Calculated properties

| formula | space group | functional | result |
|---|---|---|---|
| GdCuO2 | P63/mmc | DFT-r2SCAN | distance to the next valence band of its spin 0.00 eV |
| RbNiVO4 | R-3 | r²SCAN+U | distance to the next valence band of its spin 0.22 eV |
| K2Co3Se4 | Fmmm | DFT-r2SCAN | distance to the next valence band of its spin 0.00 eV |
| CaRuF5 | P21/c | DFT-r2SCAN | distance to the next valence band of its spin 0.00 eV |
| C10H12Cl4CoN2 | P-1 | r²SCAN+rVV10 | distance to the next valence band of its spin 0.00 eV; distance to the valence top of the other spin 0.93 eV |
| Sr15Pd5O24 | C2 | DFT-r2SCAN | distance to the next valence band of its spin 0.02 eV |
| CaCeFeN3 | P21/m | DFT-r2SCAN | distance to the next valence band of its spin 0.12 eV |
| Cu2NiF8 | P21/c | r²SCAN+U | distance to the next valence band of its spin 0.01 eV |
| U(PO4)F | Pnma | r²SCAN+U | distance to the next valence band of its spin 0.00 eV |
| Ac4CuO7 | C2/m | DFT-r2SCAN | distance to the next valence band of its spin 0.70 eV |
| Sr2CrZrO6 | I4/m | r²SCAN+U | distance to the next valence band of its spin 0.00 eV |
| Y2CuTiS5 | Cmc21 | DFT-r2SCAN | distance to the next valence band of its spin 0.00 eV |
| CsSrPuCl6 | P-31c | r²SCAN+rVV10 | distance to the next valence band of its spin 0.00 eV; distance to the valence top of the other spin 2.65 eV |
| YbMnF7 | P21 | r²SCAN+U | distance to the next valence band of its spin 0.00 eV; distance to the valence top of the other spin 0.91 eV |
| RaCr(AsO4)2 | C2/m | r²SCAN+U | distance to the next valence band of its spin 0.24 eV |
| TlVCl2F | P4/mmm | r²SCAN+U | distance to the next valence band of its spin 0.00 eV |